Computed values

LiMn(PO4)(OH) (P-1) was studied in r2SCAN+U, where its largest spin moment within a sphere equals 3.40 μB.
HfMnGa (Amm2, orthorhombic) was studied in DFT-r2SCAN, where its largest spin moment within a sphere equals 3.33 μB.
Ba6Fe8S15 (I4/m) was studied in DFT-r2SCAN, where its largest spin moment within a sphere equals 3.31 μB and its best other order less best altermagnet equals -5.1 meV per magnetic atom.
Within DFT-r2SCAN, PbMgNpO$_6$ (P$\bar{3}$1c, trigonal) is found to have a largest spin moment within a sphere of 1.02 μB.
Within DFT-r2SCAN, Y$_2$Co$_3$NiAs$_4$ (P$\bar{4}$m2, tetragonal) is found to have a largest spin moment within a sphere of 1.33 μB.
CoPt$_5$As (P4/mmm, tetragonal) was studied in DFT-r2SCAN, where its largest spin moment within a sphere equals 2.43 μB.
Within r2SCAN+rVV10, RbPdUS$_3$ (Cmcm, orthorhombic) is found to have a largest spin moment within a sphere of 1.43 μB.
MnRh$_2$O$_4$ (Fd$\bar{3}$m, cubic) was studied in r2SCAN+U, where its largest spin moment within a sphere equals 4.04 μB.
Within r2SCAN+U, FeInF$_6$ (P$\bar{3}$1c, trigonal) is found to have a largest spin moment within a sphere of 4.11 μB.
Within DFT-r2SCAN, Mn$_8$Co (I4/mmm, tetragonal) is found to have a largest spin moment within a sphere of 3.77 μB.
Within r2SCAN+U, MgMnF$_4$ (P2$_1$/c, monoclinic) is found to have a largest spin moment within a sphere of 4.23 μB and a best other order less best altermagnet of -0.3 meV per magnetic atom.
PbMgMnBr$_6$ (P$\bar{3}$1c, trigonal) was studied in r2SCAN+U+rVV10, where its largest spin moment within a sphere equals 4.55 μB.